DFT results

| Crystal | Space group | Theory | Result |
|---|---|---|---|
| Ag2ICl6 | No. 15 | r2SCAN+rVV10 | energy above hull (E_hull) 40 meV atom⁻¹; cohesive energy Ec 2.21 eV per atom; total density of states (TDOS) at EF 0.36 per eV per atom; unrenormalised electronic heat capacity coefficient 7.74 mJ/(mol K²); crystal density 3.68 g/cm^3; formation energy per atom including spin-orbit coupling -0.474 eV per atom |
| Pd3ZnIn2 | No. 123 | r2SCAN | energy above hull (E_hull) 25 meV atom⁻¹; cohesive energy Ec 3.65 eV per atom; total density of states (TDOS) at EF 0.33 per eV per atom; unrenormalised electronic heat capacity coefficient 4.62 mJ/(mol K²); crystal density 10.45 g/cm^3 |
| MgTaIr2 | No. 139 | r2SCAN | energy above hull (E_hull) 0.0 meV atom⁻¹; cohesive energy Ec 6.66 eV per atom; total density of states (TDOS) at EF 0.22 per eV per atom; unrenormalised electronic heat capacity coefficient 2.04 mJ/(mol K²); crystal density 15.91 g/cm^3; formation energy per atom including spin-orbit coupling -0.670 eV per atom |
| Pu3SnH | No. 221 | r2SCAN | energy above hull (E_hull) 0.0 meV atom⁻¹; cohesive energy Ec 3.69 eV per atom; total density of states (TDOS) at EF 2.41 per eV per atom; unrenormalised electronic heat capacity coefficient 28.35 mJ/(mol K²); crystal density 12.49 g/cm^3; formation energy per atom including spin-orbit coupling -0.573 eV per atom |
| La4GeCBi | No. 63 | r2SCAN | energy above hull (E_hull) 89 meV atom⁻¹; cohesive energy Ec 4.93 eV per atom; total density of states (TDOS) at EF 0.48 per eV per atom; unrenormalised electronic heat capacity coefficient 7.91 mJ/(mol K²); crystal density 6.59 g/cm^3; formation energy per atom including spin-orbit coupling -0.713 eV per atom |
| trirutile copper(II) tantalate (CuTa2O6) | - | r2SCAN | energy above hull (E_hull) 40 meV atom⁻¹; cohesive energy Ec 6.63 eV per atom; total density of states (TDOS) at EF 0.11 per eV per atom; unrenormalised electronic heat capacity coefficient 2.34 mJ/(mol K²); crystal density 8.46 g/cm^3; formation energy per atom including spin-orbit coupling -2.532 eV per atom |
| HgCd2In2Br6 | No. 10 | r2SCAN+rVV10 | energy above hull (E_hull) 51 meV atom⁻¹; cohesive energy Ec 2.39 eV per atom; total density of states (TDOS) at EF 0.03 per eV per atom; unrenormalised electronic heat capacity coefficient 0.9 mJ/(mol K²); crystal density 5.91 g/cm^3; formation energy per atom including spin-orbit coupling -0.785 eV per atom |
| Y6RhP2Se3 | No. 12 | r2SCAN | energy above hull (E_hull) 44 meV atom⁻¹; cohesive energy Ec 5.52 eV per atom; total density of states (TDOS) at EF 0.47 per eV per atom; unrenormalised electronic heat capacity coefficient 13.3 mJ/(mol K²); crystal density 5.47 g/cm^3 |
| CaMg2Cu2Si2 | No. 166 | r2SCAN | energy above hull (E_hull) 31 meV atom⁻¹; cohesive energy Ec 3.57 eV per atom; total density of states (TDOS) at EF 0.21 per eV per atom; unrenormalised electronic heat capacity coefficient 3.43 mJ/(mol K²); crystal density 3.60 g/cm^3 |
| Y2Rh6SiB | No. 225 | r2SCAN | energy above hull (E_hull) 98 meV atom⁻¹; cohesive energy Ec 5.96 eV per atom; total density of states (TDOS) at EF 0.72 per eV per atom; unrenormalised electronic heat capacity coefficient 16.9 mJ/(mol K²); crystal density 8.71 g/cm^3 |
| Sr2Co2CP2 | No. 12 | r2SCAN | energy above hull (E_hull) 136 meV atom⁻¹; cohesive energy Ec 4.54 eV per atom; total density of states (TDOS) at EF 0.43 per eV per atom; unrenormalised electronic heat capacity coefficient 7.07 mJ/(mol K²); crystal density 5.00 g/cm^3 |
| Fe3(H2)4(PO4)2 | P-1 | r2SCAN+rVV10 | energy above hull (E_hull) 85 meV atom⁻¹; cohesive energy Ec 4.22 eV per atom; total density of states (TDOS) at EF 0.16 per eV per atom; unrenormalised electronic heat capacity coefficient 7.8 mJ/(mol K²); crystal density 3.25 g/cm^3 |
| HfAu8 | No. 139 | r2SCAN | energy above hull (E_hull) 64 meV atom⁻¹; cohesive energy Ec 3.93 eV per atom; total density of states (TDOS) at EF 0.40 per eV per atom; unrenormalised electronic heat capacity coefficient 8.55 mJ/(mol K²); crystal density 18.08 g/cm^3; formation energy per atom including spin-orbit coupling -0.186 eV per atom |
| La2GaSn8 | No. 123 | r2SCAN | energy above hull (E_hull) 115 meV atom⁻¹; cohesive energy Ec 3.65 eV per atom; total density of states (TDOS) at EF 0.53 per eV per atom; unrenormalised electronic heat capacity coefficient 13.6 mJ/(mol K²); crystal density 7.00 g/cm^3; formation energy per atom including spin-orbit coupling -0.312 eV per atom |
| Mg2Ni3Sn | No. 194 | r2SCAN | energy above hull (E_hull) 7 meV atom⁻¹; cohesive energy Ec 3.66 eV per atom; total density of states (TDOS) at EF 0.44 per eV per atom; unrenormalised electronic heat capacity coefficient 6.18 mJ/(mol K²); crystal density 6.40 g/cm^3; formation energy per atom including spin-orbit coupling -0.222 eV per atom |
| Ti8GeSb2 | No. 12 | r2SCAN | energy above hull (E_hull) 85 meV atom⁻¹; cohesive energy Ec 4.64 eV per atom; total density of states (TDOS) at EF 0.63 per eV per atom; unrenormalised electronic heat capacity coefficient 16.4 mJ/(mol K²); crystal density 6.05 g/cm^3; formation energy per atom including spin-orbit coupling -0.419 eV per atom |
| Ta5GaSi2 | I4/mcm | r2SCAN | energy above hull (E_hull) 0.0 meV atom⁻¹; cohesive energy Ec 7.09 eV per atom; total density of states (TDOS) at EF 0.20 per eV per atom; unrenormalised electronic heat capacity coefficient 3.84 mJ/(mol K²); crystal density 13.31 g/cm^3; formation energy per atom including spin-orbit coupling -0.615 eV per atom |
| TiRu6Al5 | Cmmm | r2SCAN | energy above hull (E_hull) 0.0 meV atom⁻¹; cohesive energy Ec 5.80 eV per atom; total density of states (TDOS) at EF 0.75 per eV per atom; unrenormalised electronic heat capacity coefficient 21.1 mJ/(mol K²); crystal density 8.12 g/cm^3 |
| Rh6IrCu | No. 12 | r2SCAN | energy above hull (E_hull) 20 meV atom⁻¹; cohesive energy Ec 5.45 eV per atom; total density of states (TDOS) at EF 1.02 per eV per atom; unrenormalised electronic heat capacity coefficient 19.28 mJ/(mol K²); crystal density 13.37 g/cm^3; formation energy per atom including spin-orbit coupling 0.003 eV per atom |
| Ti3Co4Ge4 | No. 71 | r2SCAN | energy above hull (E_hull) 53 meV atom⁻¹; cohesive energy Ec 4.85 eV per atom; total density of states (TDOS) at EF 0.43 per eV per atom; unrenormalised electronic heat capacity coefficient 11.1 mJ/(mol K²); crystal density 7.39 g/cm^3 |
| EuNb2V2O11 | No. 166 | r2SCAN | energy above hull (E_hull) 19 meV atom⁻¹; cohesive energy Ec 6.34 eV per atom; total density of states (TDOS) at EF 0.49 per eV per atom; unrenormalised electronic heat capacity coefficient 18.6 mJ/(mol K²); crystal density 4.33 g/cm^3 |
| V5Mo6Mn | No. 71 | r2SCAN | energy above hull (E_hull) 74 meV atom⁻¹; cohesive energy Ec 5.11 eV per atom; total density of states (TDOS) at EF 0.55 per eV per atom; unrenormalised electronic heat capacity coefficient 15.6 mJ/(mol K²); crystal density 8.68 g/cm^3 |
| SrCaZnGa | No. 38 | r2SCAN | energy above hull (E_hull) 48 meV atom⁻¹; cohesive energy Ec 2.39 eV per atom; total density of states (TDOS) at EF 0.76 per eV per atom; unrenormalised electronic heat capacity coefficient 7.12 mJ/(mol K²); crystal density 3.84 g/cm^3 |
| Co2Te | Cmcm | r2SCAN+rVV10 | energy above hull (E_hull) 133 meV atom⁻¹; cohesive energy Ec 4.13 eV per atom; total density of states (TDOS) at EF 0.63 per eV per atom; unrenormalised electronic heat capacity coefficient 4.47 mJ/(mol K²); crystal density 7.58 g/cm^3; formation energy per atom including spin-orbit coupling 0.040 eV per atom |